Calculated properties

Q: What does r²SCAN give for ThOs$_{2}$B$_{2}$ (thorium osmium boride) (Fddd)?
A: The 11 component of the elastic stiffness tensor in Voigt notation is 300 GPa, the 12 component of the elastic stiffness tensor in Voigt notation is 169 GPa, the 13 component of the elastic stiffness tensor in Voigt notation is 208 GPa, the 22 component of the elastic stiffness tensor in Voigt notation is 399 GPa, the 23 component of the elastic stiffness tensor in Voigt notation is 136 GPa and the 33 component of the elastic stiffness tensor in Voigt notation is 291 GPa.

Q: What does r²SCAN give for SrB2S4 (R-3)?
A: The 11 component of the elastic stiffness tensor in Voigt notation is 78.4 GPa, the 12 component of the elastic stiffness tensor in Voigt notation is 37.1 GPa, the 13 component of the elastic stiffness tensor in Voigt notation is 11.7 GPa, the 33 component of the elastic stiffness tensor in Voigt notation is 28.6 GPa, the 44 component of the elastic stiffness tensor in Voigt notation is 4.2 GPa and the 14 component of the elastic stiffness tensor in Voigt notation is -2.2 GPa.

Q: What does r²SCAN give for the Ag-Zn-In compound Ag$_{8}$Zn$_{2}$In (C2/m)?
A: The 11 component of the elastic stiffness tensor in Voigt notation is 136 GPa, the 12 component of the elastic stiffness tensor in Voigt notation is 94.8 GPa, the 13 component of the elastic stiffness tensor in Voigt notation is 61.3 GPa, the 22 component of the elastic stiffness tensor in Voigt notation is 117 GPa, the 23 component of the elastic stiffness tensor in Voigt notation is 92.2 GPa and the 33 component of the elastic stiffness tensor in Voigt notation is 143 GPa.

Q: What does r2SCAN+rVV10 give for S$_{6}$Sb$_{3}$Sc (P2$_{1}$/m)?
A: The 44 component of the elastic stiffness tensor in Voigt notation is 21.0 GPa, the 55 component of the elastic stiffness tensor in Voigt notation is 18.4 GPa, the 66 component of the elastic stiffness tensor in Voigt notation is 23.1 GPa, the 15 component of the elastic stiffness tensor in Voigt notation is 6.8 GPa, the 25 component of the elastic stiffness tensor in Voigt notation is 6.3 GPa and the 35 component of the elastic stiffness tensor in Voigt notation is 0.4 GPa.

Q: What does r2SCAN+rVV10 give for C12H24AgI3S6 (C2/m)?
A: The 44 component of the elastic stiffness tensor in Voigt notation is 7.0 GPa, the 55 component of the elastic stiffness tensor in Voigt notation is 5.1 GPa, the 66 component of the elastic stiffness tensor in Voigt notation is 7.2 GPa, the 15 component of the elastic stiffness tensor in Voigt notation is 3.0 GPa, the 25 component of the elastic stiffness tensor in Voigt notation is -1.0 GPa and the 35 component of the elastic stiffness tensor in Voigt notation is -1.2 GPa.

Q: What does r²SCAN give for the Hf-Ti-Cu compound HfTiCu$_{3}$ (P4/nmm)?
A: The 11 component of the elastic stiffness tensor in Voigt notation is 188 GPa, the 12 component of the elastic stiffness tensor in Voigt notation is 129 GPa, the 13 component of the elastic stiffness tensor in Voigt notation is 116 GPa, the 33 component of the elastic stiffness tensor in Voigt notation is 225 GPa, the 44 component of the elastic stiffness tensor in Voigt notation is 74.5 GPa and the 66 component of the elastic stiffness tensor in Voigt notation is 118 GPa.

Task: estimate the r2SCAN+rVV10 result for C$_{22}$H$_{18}$CuN$_{2}$O$_{18}$Yb$_{2}$ (P$\bar{1}$).
Answer: 11 component of the elastic stiffness tensor in Voigt notation 36.9 GPa, 12 component of the elastic stiffness tensor in Voigt notation 13.1 GPa, 13 component of the elastic stiffness tensor in Voigt notation 22.8 GPa, 22 component of the elastic stiffness tensor in Voigt notation 32.2 GPa, 23 component of the elastic stiffness tensor in Voigt notation 13.6 GPa and 33 component of the elastic stiffness tensor in Voigt notation 40.6 GPa

Q: What does r²SCAN give for monoclinic silver(I) carbonate?
A: The 46 component of the elastic stiffness tensor in Voigt notation is 9.0 GPa.